At the r2SCAN level, Pt3Sb2 (space group P-3m1) shows a worst-axis resistivity scaling figure of merit ρ0 × λ of 16.8 ×10⁻¹⁶ Ω m².

At the r2SCAN level, SrAl₂S₄ (space group Cccm, no. 66) (at 600 K) shows a lattice thermal conductivity (kL) of 2.2 W/mK, a monoisotopic lattice thermal conductivity of 2.2 W/mK, a lattice thermal conductivity including grain-boundary scattering (100 nm grains) of 1.8 W/mK, a thermal diffusivity α (lattice only) of 1.3 mm²/s, a CV of 1.68 MJ/(m³ K) and a Cv-weighted anharmonic phonon linewidth as % of frequency of 3.4.

According to r2SCAN, ThB2C (space group R-3m) has a ⟨V_Bader⟩(Th) of 19.8 Å^3, a ⟨V_Bader⟩(B) of 8.0 Å^3 and a ⟨V_Bader⟩(C) of 13.7 Å^3.

According to HSE06+D3, CO₁₄ (space group R-3m, no. 166) has an optical transition energy (median) of 13.06 eV.

According to r2SCAN, CuInV₄S₈ (space group I-4m2, no. 119) has a bulk-to-shear modulus ratio of 2.24, a speed of longitudinal sound waves of 6.00 km/s, a transverse speed of sound of 3.18 km/s, a mean acoustic wave velocity of 3.55 km/s, a Debye temperature of 400 K and an amorphous limit of the lattice thermal conductivity of 0.99 W/mK.

According to r2SCAN, SnGe₇ (space group P-43m, no. 215) (at 600 K) has a lattice thermal conductivity (kL) of 16 W/mK, a monoisotopic lattice thermal conductivity of 17 W/mK, a lattice thermal conductivity including grain-boundary scattering (100 nm grains) of 7.4 W/mK, a thermal diffusivity α (lattice only) of 9.9 mm²/s, a CV of 1.67 MJ/(m³ K) and a Cv-weighted anharmonic phonon linewidth as % of frequency of 1.1.

At the PET-OMAD-S (machine-learned potential) level, Li₂TlGaSe₄ (space group Aem2, no. 39) shows an atomic volume of 25.0 Å^3/atom.

At the r2SCAN level, Pd₂Pt₄Sb (space group P1, no. 1) shows an intraband plasma frequency of 2.70 eV, an RMS Fermi velocity of 2.33 ×10⁵ m/s, a ρλ of 18.4 ×10⁻¹⁶ Ω m², a minimum plasma frequency of 2.32 eV, a plasma frequency along the direction where it is highest of 3.08 eV and an electrical resistivity times electron mean free path (ρ·λ) for transport along the best axis of 15.5 ×10⁻¹⁶ Ω m².

At the r2SCAN level, La₂MgO₄ (space group I4/mmm, no. 139) shows a 5d-projected electron count per La site in the occupied bands of 1.2, a normalized first moment of the occupied La 5d projected density of states about the VBM of -2.12 eV, a 4f-projected electron count per La site in the occupied bands of 0.2, a normalized first moment of the occupied La 4f projected density of states about the VBM of -1.34 eV, a 2p-projected electron count per O site in the occupied bands of 5.0 and a normalized first moment of the occupied O 2p projected density of states about the VBM of -1.59 eV.

According to r2SCAN+rVV10, CuSiO₃ (space group Pmma, no. 51) has a bulk modulus B0 of 61 GPa.

According to rVV10, a two-dimensional structure of BSe (two layers, parallel, Se over B) has an interlayer binding energy Eb of the two sheets of 0.346 J/m2.

According to r2SCAN, Ag2Au4Al (space group Cmmm) has an average partial charge on silver by Bader partitioning of 0.12 e, an average partial charge on gold by Bader partitioning of -0.56 e and an average partial charge on aluminum by Bader partitioning of 2.00 e.

At the r2SCAN+rVV10 level, P63/mmc TaS2(0001) on P4/nmm Bi2OS2(001) shows a minimum distance across the interface d_min of 3.51 angstrom and an interfacial dipole energy of 0.66 eV.

According to r2SCAN+SOC, Rb₂Zr(AsO₄)₂ (space group P-3, no. 147) has a valence-band spin splitting Δv of 0.00 meV, a spin-splitting parameter α of the valence band of 0.00 eV Å, a conduction-band spin splitting of 0.00 meV and a linear spin-splitting coefficient of the conduction band of 0.00 eV Å.

According to r2SCAN+rVV10, Ge₃TeSe₂ (space group P2₁/m, no. 11) has a distance between the nearest germanium and selenium atoms of 2.57 angstrom and a distance between the nearest germanium and tellurium atoms of 2.74 angstrom.

At the r2SCAN+rVV10 level, Ru₃Te₅ (space group Cm, no. 8) shows an atomic volume of 22.3 Å^3/atom.